Ba2YTaO6 (I4/m), ion: Cu, by: interstitial, directions: 1 | PBEsol (on a learned potential's structures, which DFT didn't relax again where its forces were small, with any size correction from that potential's own relaxations) | activation energy for interstitial copper hopping 1.28 eV